formula	space group	functional	volume of the conventional unit cell [Å³]	number of formula units Z
YCuIn2	Cmcm	r2SCAN+rVV10	337.0	4